Computed values

Compound	Space group	Theory	Result
RhBr3	C2/m	r2SCAN+rVV10	r.m.s. amplitude of vibration of rhodium parallel to the a axis at 298 K 0.091 Å; rms displacement of Rh along the b axis at 298 K 0.093 Å; rms displacement of Rh along c at 298 K 0.111 Å; r.m.s. amplitude of vibration of bromine parallel to the a axis at 298 K 0.116 Å; rms displacement of Br along the b axis at 298 K 0.117 Å; rms displacement of Br along c at 298 K 0.128 Å
Ba5SrO6	C2/m	r2SCAN	r.m.s. amplitude of vibration of barium parallel to the a axis at 298 K 0.096 Å; rms displacement of Ba along the b axis at 298 K 0.096 Å; rms displacement of Ba along c at 298 K 0.096 Å; r.m.s. amplitude of vibration of strontium parallel to the a axis at 298 K 0.092 Å; rms displacement of Sr along the b axis at 298 K 0.092 Å; rms displacement of Sr along c at 298 K 0.092 Å
AgFeC2O6	R-3, no. 148	r2SCAN+U	rms displacement of O along c at 298 K 0.119 Å; rms thermal displacement of O atoms normal to the c axis at 298 K 0.087 Å
ScPSe4	C2/m, no. 12	r2SCAN+rVV10	r.m.s. amplitude of vibration of scandium parallel to the a axis at 298 K 0.104 Å; rms displacement of Sc along the b axis at 298 K 0.111 Å; rms displacement of Sc along c at 298 K 0.140 Å; r.m.s. amplitude of vibration of phosphorus parallel to the a axis at 298 K 0.093 Å; rms displacement of P along the b axis at 298 K 0.120 Å; rms displacement of P along c at 298 K 0.122 Å
Rb4La3YS8	R-3m	r2SCAN+rVV10	rms displacement of S along c at 298 K 0.102 Å; rms thermal displacement of S atoms normal to the c axis at 298 K 0.098 Å
ordered Mg0.75Hg0.25O	Cmmm, no. 65	r2SCAN	r.m.s. amplitude of vibration of magnesium parallel to the a axis at 298 K 0.079 Å; rms displacement of Mg along the b axis at 298 K 0.079 Å; rms displacement of Mg along c at 298 K 0.078 Å; r.m.s. amplitude of vibration of mercury parallel to the a axis at 298 K 0.070 Å; rms displacement of Hg along the b axis at 298 K 0.070 Å; rms displacement of Hg along c at 298 K 0.079 Å
V2Mg4O9	P-3c1, no. 165	r2SCAN	rms displacement of Mg along c at 298 K 0.082 Å; rms thermal displacement of Mg atoms normal to the c axis at 298 K 0.074 Å; rms displacement of V along c at 298 K 0.058 Å; rms thermal displacement of V atoms normal to the c axis at 298 K 0.075 Å; rms displacement of O along c at 298 K 0.081 Å; rms thermal displacement of O atoms normal to the c axis at 298 K 0.072 Å
GaAlAsP	R3m	r2SCAN	rms displacement of P along c at 298 K 0.080 Å; rms thermal displacement of P atoms normal to the c axis at 298 K 0.081 Å
La3CuSnS7	P63	r2SCAN	rms displacement of La along c at 298 K 0.103 Å; rms thermal displacement of La atoms normal to the c axis at 298 K 0.088 Å; rms displacement of Cu along c at 298 K 0.157 Å; rms thermal displacement of Cu atoms normal to the c axis at 298 K 0.095 Å; rms displacement of Sn along c at 298 K 0.081 Å; rms thermal displacement of Sn atoms normal to the c axis at 298 K 0.100 Å
TiMn2Sr3O9	P-3m1, no. 164	r2SCAN+U	rms displacement of Sr along c at 298 K 0.072 Å; rms thermal displacement of Sr atoms normal to the c axis at 298 K 0.072 Å; rms displacement of Mn along c at 298 K 0.050 Å; rms thermal displacement of Mn atoms normal to the c axis at 298 K 0.049 Å; rms displacement of Ti along c at 298 K 0.057 Å; rms thermal displacement of Ti atoms normal to the c axis at 298 K 0.057 Å
SrMgO2	Pnma	r2SCAN	r.m.s. amplitude of vibration of strontium parallel to the a axis at 298 K 0.085 Å; rms displacement of Sr along the b axis at 298 K 0.069 Å; rms displacement of Sr along c at 298 K 0.076 Å; r.m.s. amplitude of vibration of magnesium parallel to the a axis at 298 K 0.080 Å; rms displacement of Mg along the b axis at 298 K 0.072 Å; rms displacement of Mg along c at 298 K 0.074 Å
RhSbSe4	C2/m, no. 12	r2SCAN+rVV10	r.m.s. amplitude of vibration of rhodium parallel to the a axis at 298 K 0.087 Å; rms displacement of Rh along the b axis at 298 K 0.066 Å; rms displacement of Rh along c at 298 K 0.066 Å; r.m.s. amplitude of vibration of antimony parallel to the a axis at 298 K 0.109 Å; rms displacement of Sb along the b axis at 298 K 0.075 Å; rms displacement of Sb along c at 298 K 0.074 Å
Sn2TiCa2O8	C2/m, no. 12	r2SCAN	r.m.s. amplitude of vibration of tin parallel to the a axis at 298 K 0.075 Å; rms displacement of Sn along the b axis at 298 K 0.059 Å; rms displacement of Sn along c at 298 K 0.069 Å; r.m.s. amplitude of vibration of oxygen parallel to the a axis at 298 K 0.080 Å; rms displacement of O along the b axis at 298 K 0.078 Å; rms displacement of O along c at 298 K 0.084 Å
AlTi2C	R3m, no. 160	r2SCAN	rms displacement of Ti along c at 298 K 0.055 Å; rms thermal displacement of Ti atoms normal to the c axis at 298 K 0.055 Å; rms displacement of Al along c at 298 K 0.066 Å; rms thermal displacement of Al atoms normal to the c axis at 298 K 0.097 Å; rms displacement of C along c at 298 K 0.068 Å; rms thermal displacement of C atoms normal to the c axis at 298 K 0.059 Å
NbP	P-6m2	r2SCAN	rms displacement of Nb along c at 298 K 0.047 Å; rms thermal displacement of Nb atoms normal to the c axis at 298 K 0.053 Å; rms displacement of P along c at 298 K 0.058 Å; rms thermal displacement of P atoms normal to the c axis at 298 K 0.061 Å
Sr4GeN4	C2/c, no. 15	r2SCAN	r.m.s. amplitude of vibration of strontium parallel to the a axis at 298 K 0.096 Å; rms displacement of Sr along the b axis at 298 K 0.090 Å; rms displacement of Sr along c at 298 K 0.090 Å; r.m.s. amplitude of vibration of germanium parallel to the a axis at 298 K 0.078 Å; rms displacement of Ge along the b axis at 298 K 0.070 Å; rms displacement of Ge along c at 298 K 0.070 Å
zirconium sulfate	Pnma, no. 62	r2SCAN	r.m.s. amplitude of vibration of oxygen parallel to the a axis at 298 K 0.111 Å; rms displacement of O along the b axis at 298 K 0.115 Å; rms displacement of O along c at 298 K 0.120 Å
BiYSr2O6	P2_1/c, no. 14	r2SCAN	r.m.s. amplitude of vibration of strontium parallel to the a axis at 298 K 0.087 Å; rms displacement of Sr along the b axis at 298 K 0.086 Å; rms displacement of Sr along c at 298 K 0.089 Å; r.m.s. amplitude of vibration of yttrium parallel to the a axis at 298 K 0.065 Å; rms displacement of Y along the b axis at 298 K 0.063 Å; rms displacement of Y along c at 298 K 0.065 Å
potassium bicarbonate	P2_1/c, no. 14	r2SCAN+rVV10	r.m.s. amplitude of vibration of carbon parallel to the a axis at 298 K 0.131 Å; rms displacement of C along the b axis at 298 K 0.124 Å; rms displacement of C along c at 298 K 0.120 Å; r.m.s. amplitude of vibration of oxygen parallel to the a axis at 298 K 0.170 Å; rms displacement of O along the b axis at 298 K 0.132 Å; rms displacement of O along c at 298 K 0.130 Å
iron orthotitanate	C2/c, no. 15	r2SCAN+U	r.m.s. amplitude of vibration of iron parallel to the a axis at 298 K 0.092 Å; rms displacement of Fe along the b axis at 298 K 0.079 Å; rms displacement of Fe along c at 298 K 0.095 Å; r.m.s. amplitude of vibration of titanium parallel to the a axis at 298 K 0.086 Å; rms displacement of Ti along the b axis at 298 K 0.075 Å; rms displacement of Ti along c at 298 K 0.075 Å
Ba3P2Se4O4	P-1, no. 2	r2SCAN	r.m.s. amplitude of vibration of barium parallel to the a axis at 298 K 0.136 Å; rms displacement of Ba along the b axis at 298 K 0.148 Å; rms displacement of Ba along c at 298 K 0.126 Å; r.m.s. amplitude of vibration of phosphorus parallel to the a axis at 298 K 0.102 Å; rms displacement of P along the b axis at 298 K 0.118 Å; rms displacement of P along c at 298 K 0.108 Å